## AuCu3-type LuPt3
PBE+D3 results
cell volume V: 65.76 Å³
number of formula units Z: 1

## Ti6InSb (Pm-3)
r²SCAN results
volume of the unit cell (Z = 1): 146.0 Å³
volume per atom: 18.25 Å³

## Sr2AuO2Br (R-3m)
PET-OMAD-S (machine-learned potential) results
cell volume (hexagonal axes): 406.4 Å³
number of atoms in the cell: 18

## fcc Ir (Fm-3m)
r2SCAN+rVV10 results
unit cell volume (4 atoms): 56.95 Å³
volume per atom: 14.24 Å³

## Zr2Zn2In (P4/mbm)
r²SCAN results
cell volume: 189.7 Å³
number of formula units Z: 2

## Tl2OsI2Br4 (C2/m)
r2SCAN+rVV10 results
unit-cell volume (Z = 2): 568.1 Å³
volume per atom: 31.56 Å³

## TaVCrCo (I4/mmm)
PBEsol results
unit cell volume (16 atoms): 207.4 Å³

## Ru2PtNi (P3m1)
PET-OMAD-S (machine-learned potential) results
unit cell volume: 52.58 Å³
number of formula units Z: 1

## Nb2MnFeIr2Al2 (P-4m2)
LDA results
unit-cell volume (8 atoms): 108.8 Å³

## IrSnS4 (P2/m)
rVV10 results
unit cell volume: 121.2 Å³
number of atoms in the cell: 6

## Li2MnNi4Ga3 (R-3m)
r²SCAN results
conventional cell volume (hexagonal axes): 360.0 Å³
number of atoms in the cell: 30

## HfMoO5 (I4mm)
PET-OMat-S (machine-learned potential) results
unit-cell volume (14 atoms): 271.2 Å³

## Ba3In6Al6Si6O32F2 (P-1)
r²SCAN results
cell volume: 766.1 Å³
number of atoms in the cell: 55

## hafnium germanate (I41/amd)
r²SCAN results
volume of the unit cell (24 atoms): 278.6 Å³

## hcp gold
PBEsol+D3(BJ) results
volume of the conventional unit cell: 32.86 Å³
number of atoms in the cell: 2

## Sr5Mg (R32)
r²SCAN results
unit-cell volume (hexagonal axes, 18 atoms): 897.0 Å³

## RuGa2 (I4/mmm)
PET-OMAD-S (machine-learned potential) results
volume of the conventional unit cell (6 atoms): 82.94 Å³

## K2TaO3(OH) (Cm)
r²SCAN results
unit cell volume (Z = 2): 219.4 Å³
volume per atom: 13.71 Å³

## Tc2MnSi (Fm-3m)
r²SCAN results
unit cell volume: 206.7 Å³
number of formula units Z: 4

## SrNiH3 (P63/mmc)
r²SCAN results
conventional cell volume (20 atoms): 204.2 Å³

## Sr2Cu2AsP (P-6m2)
r²SCAN results
unit cell volume (6 atoms): 129.1 Å³

## Sn7SSe3Te3 (Cm)
PBEsol results
conventional cell volume (Z = 2): 784.5 Å³

## Cs2SrFeZr2F14 (Amm2)
r2SCAN+U results
volume of the unit cell: 681.6 Å³
number of formula units Z: 2

## Ba3SiO5 (I4/mcm)
r2SCAN+rVV10 results
unit-cell volume (36 atoms): 591.5 Å³

## columbite-type zinc metavanadate
r²SCAN results
unit-cell volume (Z = 4): 361.1 Å³

## InGeSe3 (P-31m)
r²SCAN results
conventional cell volume: 269.1 Å³
number of formula units Z: 2
volume per atom: 26.91 Å³

## Hg7Cu (I4/mmm)
PBEsol results
unit cell volume (16 atoms): 337.7 Å³

## VSe4 (P4/mcc)
SG4 results
unit cell volume: 201.8 Å³
number of atoms in the cell: 10

## Na2PdS2 (Cmc21)
r²SCAN results
unit-cell volume: 398.6 Å³
number of atoms in the cell: 20

## rock salt zirconium(III) nitride (Fm-3m)
r²SCAN results
volume of the unit cell: 96.45 Å³
number of formula units Z: 4

## In3GaSe2S2 (P3m1)
PET-OMAD-S+D3(BJ) (machine-learned potential) results
cell volume V: 199.4 Å³
number of formula units Z: 1

## In5P4As (Imm2)
r2SCAN+D3(BJ) results
volume of the unit cell: 518.5 Å³
number of formula units Z: 2